DFT results

Calculations on Ca2Bi in I4/mmm with r²SCAN+rVV10 yield an electron mass (in the ab plane) of 0.56 m_e and an electron mass (along c) of 3.5 m_e.

Calculations on Na$_2$TeBr$_6$ in R$\bar{3}$ with r²SCAN+rVV10 yield an electron mass (in the ab plane) of 3.1 m_e and an electron mass (along c) of 1.1 m_e.